Computed values

compound, symmetry, theory, cell volume (Z = 1) [Å³], volume per atom [Å³]
Ni12CrSi3, #123, DFT (r2SCAN), 168.5, 10.53